DFT results

| Crystal | Symmetry | Theory | Remark | Result |
|---|---|---|---|---|
| trigonal InGa2Sb3 | P3m1 | PET-OMAD-S+D3(BJ) (machine-learned potential) | - | unit-cell volume (6 atoms) 176.6 Å³ |
| YBi2O4I | P4/mmm | DFT-r2SCAN | - | unit-cell volume 148.0 Å³; number of formula units Z 1; volume per atom 18.50 Å³ |
| hexagonal Ti4CdSiC2 | P-6m2 | DFT-r2SCAN | - | unit-cell volume (8 atoms) 111.0 Å³ |
| orthorhombic In4NSb3 | Pmm2 | DFT-PBEsol | - | unit-cell volume (Z = 1) 228.4 Å³ |
| cubic Sc3SiC | Pm-3m | mBEEF | - | unit-cell volume (5 atoms) 86.64 Å³; volume per atom 17.33 Å³ |
| wurtzite AlP | - | DFT-r2SCAN | - | unit-cell volume 81.97 Å³; number of atoms in the cell 4; volume per atom 20.49 Å³ |
| rhombohedral GaBPSb | R3m | rev-vdW-DF2 | - | unit-cell volume (hexagonal axes, Z = 3) 224.3 Å³ |
| tetragonal Hf2Rh | I4/mcm | PET-OMAD-S (machine-learned potential) | - | unit-cell volume 225.6 Å³; number of formula units Z 4 |
| CaZn2SSe2 | I-4m2 | PET-OMAD-S (machine-learned potential) | - | unit-cell volume (Z = 2) 295.2 Å³; volume per atom 24.60 Å³ |
| TaGaSn | P4/nmm | DFT-r2SCAN | - | unit-cell volume 115.9 Å³; number of atoms in the cell 6 |
| orthorhombic GeMgSe2 | Cmc2_1 | DFT-r2SCAN | doubtful: it relaxed to a cell whose proportions differ from the given one's by over 8% | unit-cell volume (16 atoms) 405.6 Å³ |
| K2NiH7 | R-3m | DFT-PBE | - | unit-cell volume (hexagonal axes, Z = 6) 795.6 Å³ |
| monoclinic Zr3Ni2Pd2Sb4 | Pm | DFT-r2SCAN | - | unit-cell volume (Z = 1) 220.3 Å³ |
| famatinite Cu3SbS4 | I-42m | SevenNet-l3i5 (machine-learned potential) | - | unit-cell volume 317.1 Å³; number of formula units Z 2; volume per atom 19.82 Å³ |
| CdFeTe2 | P-4m2 | MACE-MPA-0 (machine-learned potential) | - | unit-cell volume (Z = 1) 129.5 Å³ |
| tetragonal Ba2MoCrO6 | I4/mmm | PBE+U | - | unit-cell volume (20 atoms) 267.0 Å³ |
| γ′-NbCo3 | - | DFT-r2SCAN | - | unit-cell volume (Z = 1) 47.52 Å³ |
| hexagonal FeBe3 | P6_3/mmc | DFT-PBE | - | unit-cell volume 67.28 Å³; number of atoms in the cell 8 |
| γ′-V2O5 | - | r2SCAN+rVV10 | - | unit-cell volume (28 atoms) 366.8 Å³ |
| CaSnSi2O7 | C2 | DFT-PBEsol | - | unit-cell volume 265.2 Å³; number of atoms in the cell 22 |
| cubic RuPdZnIn | F-43m | r2SCAN+rVV10 | - | unit-cell volume 241.0 Å³; number of formula units Z 4 |
| Zr2CoAl3 | R-3m | DFT-r2SCAN | - | unit-cell volume (hexagonal axes, Z = 3) 300.6 Å³ |
| trigonal Ba3Sc2ZrO9 | P-3m1 | DFT-HSE06 | - | unit-cell volume (Z = 1) 219.5 Å³ |
| SnZnS2 | P4/mmm | PET-OMAD-S (machine-learned potential) | - | unit-cell volume 72.95 Å³; number of formula units Z 1 |
| monoclinic InTe | C2/m | PET-MAD-S 1.6+D3(BJ) (machine-learned potential) | - | unit-cell volume (Z = 12) 839.5 Å³ |
| rhombohedral SrI2 | R-3m | HSE06+D3 | - | unit-cell volume (hexagonal axes) 854.6 Å³; number of atoms in the cell 18; volume per atom 47.48 Å³ |
| rock-salt InN | - | DFT-r2SCAN | - | unit-cell volume (8 atoms) 101.0 Å³; volume per atom 12.62 Å³ |
| rock-salt MgSe | - | DFT-PBEsol | - | unit-cell volume 161.9 Å³; number of atoms in the cell 8 |
| tetragonal RbCu4Se3 | P4/mmm | r2SCAN+rVV10 | - | unit-cell volume 157.3 Å³; number of atoms in the cell 8 |
| monoclinic HfMoSe4 | Cm | rVV10 | - | unit-cell volume 276.5 Å³; number of formula units Z 2 |
| monoclinic Al4NP2Sb | Pm | DFT-PBEsol | - | unit-cell volume (Z = 1) 152.4 Å³ |
| orthorhombic Cr2InGaO8 | Imm2 | r2SCAN+rVV10 | - | unit-cell volume 246.3 Å³; number of formula units Z 2 |